r2SCAN predicts that orthorhombic ScZr3N4 (space group #65) has a volume of the conventional unit cell of 190.1 Å³ and a number of atoms in the cell of 16.